GGA-PBEsol gives PdFe15 (space group Pm-3m) a conventional cell volume of 182.9 Å³, a number of formula units Z of 1 and a volume per atom of 11.43 Å³.
HSE06 predicts that ZrTi2TaN (space group P4/mmm, #123) has a conventional cell volume of 77.45 Å³ and a number of formula units Z of 1.
HSE06 predicts that Cs2K4I5Br (space group Amm2, #38) has a conventional cell volume of 1195 Å³ and a number of formula units Z of 2.
GGA-PBE gives Cu2B2S3 (space group R-3c) a conventional cell volume (hexagonal axes, 42 atoms) of 546.4 Å³.